Computed values

potassium barium calcium chloride (K2BaCaCl6) (P2_1/c) was studied in r2SCAN+rVV10, where its formation energy per atom equals -2.63 eV atom⁻¹.